1. Sc2Zr17Cu6Ga3Si25S4 (Amm2), (001) surface: r²SCAN adsorption energy of CO calculated with the r²SCAN functional -0.84 eV